Calculated properties

[HSE06 + spin-orbit coupling] AlAs1−xSbx (x = 0.8125)–AlSb heterointerface, (001) orientation, at the in-plane lattice constant of GaSb: conduction band discontinuity ΔE_c (positive if higher in AlSb) = 0.113 eV, valence band discontinuity ΔE_v (positive if higher in AlAs0.1875Sb0.8125) = -0.0978 eV, theoretical bandgap of AlAs0.1875Sb0.8125 = 1.44 eV, theoretical bandgap of AlSb = 1.46 eV
[HSE06 + spin-orbit coupling] Al0.625Ga0.375P0.375Sb0.625–InP heterointerface, (110) orientation, at the in-plane lattice constant of InP: conduction band discontinuity ΔE_c (positive if higher in InP) = -0.589 eV, valence band discontinuity ΔE_v (positive if higher in Al0.625Ga0.375P0.375Sb0.625) = 0.585 eV, theoretical bandgap of Al0.625Ga0.375P0.375Sb0.625 = 1.39 eV, theoretical bandgap of InP = 1.38 eV
[HSE06 + spin-orbit coupling] GaSb–InxAl1−xP (x = 0.5625) heterointerface, (110) orientation, at the in-plane lattice constant of InAs0.0625P0.9375: conduction band discontinuity ΔE_c (positive if higher in In0.5625Al0.4375P) = -0.0844 eV, valence band discontinuity ΔE_v (positive if higher in GaSb) = 1.43 eV, theoretical bandgap of GaSb = 0.416 eV, theoretical bandgap of In0.5625Al0.4375P = 1.76 eV
[HSE06 + spin-orbit coupling] InxAl1−xAs (x = 0.1875)–AlAs1−xSbx (x = 0.25) heterointerface, (001) orientation, at the in-plane lattice constant of GaAs: conduction band discontinuity ΔE_c (positive if higher in AlAs0.75Sb0.25) = -0.115 eV, valence band discontinuity ΔE_v (positive if higher in In0.1875Al0.8125As) = -0.328 eV, theoretical bandgap of In0.1875Al0.8125As = 1.848 eV, theoretical bandgap of AlAs0.75Sb0.25 = 1.406 eV
[HSE06 + spin-orbit coupling] Ge–AlAs1−xPx (x = 0.5) heterointerface, (110) orientation, at the in-plane lattice constant of GaAs (remark: this method failed a lab check: barrier for electrons): conduction band discontinuity ΔE_c (positive if higher in AlAs0.5P0.5) = -0.141 eV
[HSE06 + spin-orbit coupling] InAs0.5P0.5/In0.5Al0.125Ga0.375As on InP(001): conduction band discontinuity ΔE_c (positive if higher in In0.5Al0.125Ga0.375As) = 0.055 eV, valence band discontinuity ΔE_v (positive if higher in InAs0.5P0.5) = -0.065 eV, theoretical bandgap of InAs0.5P0.5 = 0.834 eV, theoretical bandgap of In0.5Al0.125Ga0.375As = 0.825 eV
[HSE06 + spin-orbit coupling] AlxGa1−xP (x = 0.5)–GaAs1−xPx (x = 0.625) heterointerface, (001) orientation, at the in-plane lattice constant of AlP: conduction band discontinuity ΔE_c (positive if higher in GaAs0.375P0.625) = 0.314 eV, valence band discontinuity ΔE_v (positive if higher in Al0.5Ga0.5P) = -0.576 eV, theoretical bandgap of Al0.5Ga0.5P = 2.211 eV, theoretical bandgap of GaAs0.375P0.625 = 1.949 eV
[HSE06 + spin-orbit coupling] GaAs1−xSbx (x = 0.75)–GaSb heterointerface, (001) orientation, at the in-plane lattice constant of GaSb: conduction band discontinuity ΔE_c (positive if higher in GaSb) = 0.293 eV, valence band discontinuity ΔE_v (positive if higher in GaAs0.25Sb0.75) = -0.029 eV, theoretical bandgap of GaAs0.25Sb0.75 = 0.325 eV, theoretical bandgap of GaSb = 0.589 eV